First-principles data

Compound	Space group	Functional	Result
Re2OsGeAs6(112) surface	#139	RPBE	H adsorption energy (RPBE) -0.08 eV
CaLaAg3(010) surface	#63	RPBE	H adsorption energy (RPBE) -0.25 eV; DFT-RPBE CO adsorption energy -0.40 eV; RPBE adsorption energy difference ΔE_H − ΔE_CO 0.16 eV
WRu6In5(010) surface	#65	RPBE	H adsorption energy (RPBE) -0.25 eV; S adsorption energy (RPBE) -1.135 eV; difference in energy of adsorption (H minus S) at the GGA-RPBE level 0.89 eV